Calculated properties

Formula, Space group, Case, Functional, Remark, Result
cubic SrCa3O4, Pm-3m, -, rSCAN, doubtful: it includes the strain energy of another functional's geometry, "energy of mixing ΔE_mix (reference states: SrO and CaO, both in space group Fm-3m) 46.43 meV per atom"
rhombohedral MnPtO3, R-3, -, r2SCAN+rVV10, -, volume 11.2 Å3/atom
tetragonal Pt2GeSi, P4/mmm, lattice parameters set to Ru2GeSi values, PBEsol, -, wavenumber of the lowest-lying optical phonon at the Brillouin zone centre (negative if imaginary) 87.97 cm-1; phonon-induced electrical resistivity parallel to the basal plane at 300 K 11.49 micro-ohm cm; e-ph resistivity at 300 K (I ∥ c) 11.82 micro-ohm cm; electron-phonon coupling strength λ 0.597; mean free path of electrons at 300 K 8.512 nm
orthorhombic WMoIrCu, Pmm2, -, rVV10, -, density of states within about 0.2 eV of the Fermi energy 0.706 states/eV per atom; average vF 3.924 10⁵ m/s
trigonal ScGaAlN3, P3m1, -, PBEsol, -, wavenumber of the lowest-lying optical phonon at the Brillouin zone centre (negative if imaginary) 134.7 cm-1; mean electronic dielectric constant ε∞ 8.001; αV/3 (300 K) 9.053 ppm/°C; linear thermal expansivity normal to the c-axis at 300 K 8.824 ppm/°C; linear thermal expansion coefficient parallel to the c axis at 300 K 9.512 ppm/°C; Grüneisen parameter at 300 K 1.962
trigonal Cs2Na4WO6, P-3m1, -, r²SCAN, -, ρ_calc 5.06 g/cm3; formation energy with respect to competing phases 49 meV per atom; atomization energy per atom 4.26 eV atom⁻¹
Cs3Rb2ThP3, C2/m, temperature: 300, r2SCAN+rVV10, -, "max. principal κL (300 K, BTE, r2SCAN) 0.36 W/(m K); κ_lat along the lowest-conductivity axis (T = 300 K, BTE, r²SCAN) 0.28 W/(m K); max/min LTC anisotropy at 300 K (DFT-r2SCAN + BTE) 1.27; κL (avg., isotopically pure, 300 K, r2SCAN-BTE) 0.32 W/(m K); mean phonon Γ/ω (r2SCAN+vdW, 300 K) 6.6 %; wave-like tunneling fraction of the lattice thermal conductivity at 300 K from r2SCAN with van der Waals corrections 40 %"
orthorhombic RbLiBr2, Cmc21, -, HSE06, -, theoretical band-gap energy 5.57 eV
rhombohedral VCoNiSi3, R3m, "(11-20)-oriented surface, 3.8 Å thick", PBEsol, -, work function φ 4.77 eV
trigonal Hg2InNbF6, P3, -, r2SCAN+rVV10, -, transparency bandwidth above the lowest plasmon energy 1.72 eV; width of the hyperbolic energy window 1.58 eV; chroma C* 5; lightness L* 75; a* value 4; b* 3
tetragonal Al2TaRu3, P4/mmm, -, PBEsol, without LO-TO splitting, maximum zone-center phonon frequency (no LO-TO splitting) 377 cm-1
cubic NbMo, Pm-3m, -, r²SCAN, -, volume 16.7 Å3/atom
cubic AgS2, Pa-3, -, r²SCAN, -, ρ_calc 4.80 g/cm3; formation energy with respect to competing phases -18 meV per atom; atomization energy per atom 3.01 eV atom⁻¹; density of states at the Fermi level 0.44 per eV per atom
KNaSb2S4, C2, -, r²SCAN, -, volume 27.3 Å3/atom
tetragonal Cs3KLi2Ga2F12, P-4m2, -, r²SCAN, -, ε_inf 2.24; min. optical phonon freq. (Γ point) -40 cm-1; highest Γ-point phonon frequency including LO–TO splitting 522 cm-1
KRh2P2, I4/mmm, -, "phonons alone in PBEsol, at 300 K", -, electron λ_mfp(300 K) 12.6 nm
GeMoAsTe2, P-3m1, -, rev-vdW-DF2, -, theoretical band-gap energy 0.33 eV
PtSSe, -, "free-standing 2D crystal, bilayer, parallel stacking, Se over Pt", LDA, -, "theoretical direct gap Eg,dir 1.085 eV"
scheelite-type NaReO4, -, -, "r2SCAN, from the elastic constants", -, vL (polycrystal) 3.13 km/s; polycrystalline transverse sound velocity 1.71 km/s; Debye temperature θD calculated from elastic constants 236 K
cubic Ti3ZnN, Pm-3m, -, r²SCAN, -, compression modulus 174 GPa
hexagonal Li5Ni3N3, P-62m, -, r2SCAN+rVV10, -, transparency bandwidth above the lowest plasmon energy 0.34 eV; width of the hyperbolic energy window 0.78 eV; chroma C* 1; lightness L* 73; a* value 1; b* 1
monoclinic Ge2Sb4SeTe7, Cm, "free-standing 2D crystal, 1-layer", rVV10, -, cleavage energy 0.45 J/m^2
CsCl-type CaTl, Pm-3m, -, PET-OMAD-S (machine-learned potential), -, G_Hill 15.76 GPa; E_VRH 41.04 GPa; c11 42.74 GPa; c12 30.58 GPa; c44 29.17 GPa; ν (Hill average) 0.302
orthorhombic KLaTc2O6, Pmma, -, r²SCAN, -, theoretical minimum direct energy gap 1.62 eV
orthorhombic ZnBe(CN2)2, C222, -, r²SCAN, without LO-TO splitting, maximum zone-center phonon frequency (no LO-TO splitting) 2116 cm-1
rhombohedral InGaN2, R-3m, -, PBEsol, -, volume 10.9 Å3/atom
tetragonal Mn5Ni6Cu4Sb5, I-4, -, r²SCAN, -, ΔEf -0.08 eV atom⁻¹
CsCu2F7, P2/c, -, r²SCAN, -, ρ_calc 4.61 g/cm3; formation energy with respect to competing phases 12 meV per atom; atomization energy per atom 3.44 eV atom⁻¹
hexagonal Na3Sb, -, -, PBEsol, without LO-TO splitting, maximum zone-center phonon frequency (no LO-TO splitting) 197 cm-1
rock-salt SnAs, -, pressure: 4 GPa, PBE, -, density of states within about 0.2 eV of the Fermi energy 0.296 states/eV per atom; average vF 15.52 10⁵ m/s; polarization-averaged intraband plasma energy 9.147 eV; orientation-averaged ρλ product 9.001 10⁻¹⁶ Ω m²
quadruple perovskite NaMn7O12, Im-3, -, r²SCAN, -, volume 9.7 Å3/atom
orthorhombic GaAlP2, Pmn21, "(100)-oriented surface, 5.8 Å thick", rSCAN, -, surface ionisation energy 6.00 eV